Calculated properties

## Sc3Pd4Ag (space group R-3m, rhombohedral)
r2SCAN meta-GGA results
λ_dip (reflectance): 460 nm
R at the reflectance dip: 31 %

## tetragonal InGaAs2(100) [zincblende (110)] on top of triclinic Te3SeO8(001)
r2SCAN+rVV10 with HSE06 band edges results
hole barrier from InGaAs2 into Te3SeO8: 2.72 eV
electron barrier from Te3SeO8 into InGaAs2: -0.633 eV

## stannite Cu2CdSnS4 (space group I-42m, tetragonal), uniaxial strain ε = +1.2% along [100]
DFT (PBEsol) results
lowest optical phonon frequency at Γ (imaginary shown as negative): 58.71 cm⁻¹

## Ba4Ga2O7 (space group P21/c, monoclinic), substitutional N impurity at the O site (N_{O}), Wyckoff 2a (0, 0, 0), at the chemical potential limit that most favors the defect
r2SCAN with HSE06 band edges results
energy of defect formation with the Fermi level at the gap centre: 1.49 eV

## RhPd14Cu (space group Amm2, orthorhombic)
r2SCAN meta-GGA results
average volume per atom: 15 Å³ per atom

## PdZnO2 (space group R-3m, rhombohedral), [1-100]–[0001] shear strain: +3.6%
DFT (PBEsol) results
near-Fermi-level density of states (DOS, window half-width ≈ 0.2 eV): 0.673 states/eV per atom
average Fermi velocity: 3.768 10⁵ m/s
strain-induced change in total energy: 2.196 meV per atom
shear component of the stress tensor: 1.701 GPa

## K2Li2IrO4 (space group C2/m)
r2SCAN meta-GGA results
net magnetization: 0.1 Bohr magnetons per atom

## La2AlTe (space group P4/mmm)
DFT-LDA results
near-Fermi-level density of states (DOS, window half-width ≈ 0.2 eV): 0.777 states/eV per atom
average Fermi velocity: 3.164 10⁵ m/s